DFT results

With r2SCAN+U, we obtain for tetragonal CrCu2O5 (space group #88) a conventional cell volume of 364.8 Å³ and a number of atoms in the cell of 32. With r2SCANh, we obtain for triclinic CaGe2O5 a cell volume of 180.3 Å³ and a number of atoms in the cell of 16. Calculations on Li3Cl2Br (space group P-6m2) with PBE yield a cell volume V (Z = 1) of 112.1 Å³. With rev-vdW-DF2, we obtain for orthorhombic MoWNb2Se8 (space group #25) a unit-cell volume (12 atoms) of 255.0 Å³. With r2SCAN, we obtain for Na2LiHg (space group F-43m) a unit-cell volume of 383.2 Å³, a number of formula units Z of 4 and a volume per atom of 23.95 Å³. With r2SCAN, we obtain for rhombohedral gallium phosphide (space group #166) a volume of the conventional unit cell (hexagonal axes) of 244.0 Å³ and a number of formula units Z of 6. Calculations on MgGeP2 (space group I-42d) with r2SCAN yield a unit cell volume of 351.8 Å³ and a number of formula units Z of 4. Calculations on cubic Ni4CoSc (space group #216) with r2SCAN yield a conventional cell volume (24 atoms) of 294.2 Å³. With PET-OMAD-S+D3(BJ) (machine-learned potential), we obtain for SC16 aluminum arsenide a conventional cell volume of 324.1 Å³ and a number of formula units Z of 8. Calculations on rhombohedral TaLi2AsO6 (space group #146) with MACE-MPA-0 (machine-learned potential) yield a cell volume V (hexagonal axes, 30 atoms) of 298.7 Å³. With r2SCAN, we obtain for monoclinic Be2BO6N (space group #4) a volume of the unit cell (Z = 2) of 214.2 Å³. With r2SCAN, we obtain for tetragonal Pd2Na2N (space group #123) a cell volume V (Z = 1) of 78.65 Å³ and a volume per atom of 15.73 Å³.